Simulation summary

compound	symmetry	method	result
CCo<sub>2</sub>SnY<sub>2</sub>	#71	DFT-r2SCAN	density of states at the Fermi level with spin-orbit coupling 0.62 per eV per atom
FeIK<sub>2</sub>O<sub>6</sub>	#225	DFT-r2SCAN	formation energy relative to the convex hull 60 meV/atom; E<sub>coh</sub> per atom 3.66 eV/atom; D<sub>calc</sub> 4.92 g/cc; formation energy per atom including spin-orbit coupling -1.188 eV/atom
GdO<sub>13</sub>Pb<sub>4</sub>Sb<sub>3</sub>	#160	DFT-r2SCAN	average volume per atom 14.8 A^3/atom
Al<sub>6</sub>PdSr<sub>2</sub>Zn	#148	DFT-r2SCAN	ρλ along the worst axis 36.9 ×10⁻¹⁶ Ω m²
ScY<sub>5</sub>	#8	DFT-r2SCAN	main component V<sub>zz</sub> of the EFG tensor at Sc -0.35 ×10²¹ V/m²; η<sub>Q</sub>(Sc) 0.71; magnitude of C<sub>Q</sub>(Sc) 1.85 MHz; frequency of the uppermost Sc NQR line 0.375 MHz
AlIr<sub>5</sub>Nb<sub>4</sub>	#123	DFT-r2SCAN	mean net atomic charge of Nb from Bader analysis 1.25 e; mean net atomic charge of Ir from Bader analysis -1.45 e; mean net atomic charge of Al from Bader analysis 2.26 e
Mg<sub>4</sub>S<sub>8</sub>Sc<sub>3</sub>	#12	DFT-r2SCAN	plasma frequency 2.42 eV; v<sub>F</sub>,rms 4.69 ×10⁵ m/s; ρ<sub>0</sub> × λ 40.7 ×10⁻¹⁶ Ω m²; ħω_p,min 1.67 eV; largest principal plasma frequency 2.84 eV; product of bulk resistivity and mean free path (ρ<sub>0λ</sub>) along the optimal axis 30.4 ×10⁻¹⁶ Ω m²
C23H30O9	P1	r2SCAN+rVV10	first-neighbor distance r(C–H) 1.09 Å; first-neighbor distance r(C–O) 1.21 Å; shortest C–C distance 1.34 Å